Calculated properties

ZnHg3Cd4Te8 (space group C2, no. 5) / Stillinger-Weber (force field) / unit cell volume: 1060 Å³ / number of formula units Z: 2
Ta2Hf2GeSi (space group P4mm, no. 99) / optPBE-vdW / unit-cell volume: 108.3 Å³ / number of formula units Z: 1 / volume per atom: 18.05 Å³
CrIr2Pd (space group R-3m, no. 166) / r2SCAN / volume of the unit cell (hexagonal axes): 168.7 Å³ / number of atoms in the cell: 12
Th3NiIr2Ga3 (space group P-62m, no. 189) / r2SCAN / volume of the conventional unit cell: 181.4 Å³ / number of atoms in the cell: 9
stillwellite-type lead borophosphate / r2SCAN / unit cell volume: 285.8 Å³ / number of atoms in the cell: 24
BaSr3Ca4Sn4 (space group Pm) / PET-MAD-S 1.6 (machine-learned potential) / unit cell volume: 429.6 Å³ / number of formula units Z: 1
Ba4Fe2S4I5 (space group I4/m, no. 87) / r2SCAN / cell volume (Z = 2): 1001 Å³
CaZn (space group Cmcm, no. 63) / r2SCAN / unit-cell volume (Z = 4): 209.1 Å³
Ni7GaAs2 (space group I4/mmm, no. 139) / r2SCAN / volume of the conventional unit cell: 246.4 Å³ / number of formula units Z: 2
CrCu4 (space group C2/m) / r2SCAN / volume of the conventional unit cell: 114.5 Å³ / number of formula units Z: 2 / volume per atom: 11.45 Å³
CsRbPb2I6 (space group P4/mmm) / PBEsol / unit cell volume: 488.7 Å³ / number of formula units Z: 1
PtRhO4 (space group P21/c, no. 14) / r2SCAN / unit cell volume (Z = 2): 126.5 Å³ / volume per atom: 10.54 Å³
HgPb2Bi2 (space group I4/mmm, no. 139) / r2SCAN+rVV10 / unit cell volume: 364.7 Å³ / number of formula units Z: 2
Sm2Hf2O7 pyrochlore / r2SCAN / cell volume (Z = 8): 1185 Å³
Hf2AgCd (space group P4/nmm, no. 129) / r2SCAN / cell volume V: 163.5 Å³ / number of formula units Z: 2 / volume per atom: 20.44 Å³
AcNiSn2 (space group Cmcm) / r2SCAN / unit cell volume (16 atoms): 398.7 Å³ / volume per atom: 24.92 Å³
TaSiGe2 (space group P-4m2, no. 115) / PBEsol / volume of the conventional unit cell: 368.2 Å³ / number of atoms in the cell: 16 / volume per atom: 23.01 Å³
Sc3Os2Al (space group P4/mmm, no. 123) / r2SCAN / unit cell volume (Z = 1): 104.7 Å³
Ta5Ti2Ru7 (space group P4/mmm, no. 123) / PBEsol / unit-cell volume: 211.4 Å³ / number of atoms in the cell: 14
Cs2RbKH4 (space group Cmmm) / PBEsol / conventional cell volume: 445.1 Å³ / number of formula units Z: 2
SrRh2O6 (space group P-31m, no. 162) / LDA (remark: doubtful) / unit cell volume (9 atoms): 116.5 Å³
TiVW2N2 (space group C2221, no. 20) / PBE / cell volume: 280.0 Å³ / number of formula units Z: 4 / volume per atom: 11.67 Å³
Pb11In6SnTe12I6 (space group Cm, no. 8) / r2SCAN+rVV10 / volume of the conventional unit cell (Z = 2): 2487 Å³
MgAl2Si34C36 (space group Cm, no. 8) / r2SCANh / conventional cell volume (Z = 2): 1520 Å³ / volume per atom: 10.41 Å³
LaNi4Sn (space group Cmmm, no. 65) / PET-OMat-S (machine-learned potential) / unit-cell volume (Z = 2): 192.8 Å³ / volume per atom: 16.06 Å³
CoPd (space group R-3m, no. 166) / PET-OMat-S (machine-learned potential) / volume of the conventional unit cell (hexagonal axes, 6 atoms): 80.18 Å³
Ba2RhNbO6 (space group Fm-3m, no. 225) / HSE06 / unit cell volume: 524.1 Å³ / number of formula units Z: 4
ScSb3Se4Te2 (space group Pm) / rVV10 / unit cell volume (Z = 1): 292.4 Å³
TaAs (tantalum monoarsenide) (space group P-62m, no. 189) / PET-OMat-S (machine-learned potential) / conventional cell volume (Z = 3): 121.6 Å³
rock-salt strontium monoselenide / optB88-vdW / volume of the unit cell (8 atoms): 245.4 Å³
Sc2AlB3N6 (space group P31m, no. 157) / PBEsol / unit cell volume (Z = 1): 112.6 Å³
Sr2Zn4AlGaGe2 (space group Amm2) / r2SCAN / unit cell volume (20 atoms): 403.8 Å³ / volume per atom: 20.19 Å³